Computed values

compound & symmetry & method & lattice thermal conductivity along a at 300 K by the Boltzmann equation in r2SCAN [W/(m K)] & lattice thermal conductivity along b at 300 K by the Boltzmann equation in r2SCAN [W/(m K)] & lattice thermal conductivity along c at 300 K by the Boltzmann equation in r2SCAN [W/(m K)] & free path beyond which half of the heat is carried at 300 K by the Boltzmann equation in r2SCAN [nm] & mean lattice thermal conductivity with one isotope of each element at 300 K by the Boltzmann equation in r2SCAN [W/(m K)] & share of the heat-carrying phonons' scattering that is by four-phonon collisions at 300 K by the Boltzmann equation in r2SCAN [%] & experiment \\
\hline
BaZn$_{2}$Si$_{2}$O$_{7}$ & Cmcm & r²SCAN & 3.37 & 1.98 & 2.93 & 25.6 & 2.78 & 11.0 & - \\
rock-salt GaN & Fm-3m & r²SCAN & 10.84 & 10.84 & 10.84 & 21.3 & 10.90 & 10.6 & GaN (P63mc): thermal conductivity 2 W/(cm K) (single crystal, 1e+18 carriers per cm³, in the basal plane, 298 K, n-type, laser flash), thermal conductivity 2 W/(cm K) (single crystal, 1e+18 carriers per cm³, along c, 298 K, n-type, laser flash) \\